compound & theory & remark & longitudinal sound velocity v_l [km s⁻¹] & shear wave speed [km s⁻¹] \\
\hline
SiBOxNy glass (Si:B = 78:22, O:N = 84:16) & r2SCAN+rVV10 & a learned potential made the glass & 6.56 & 3.81 \\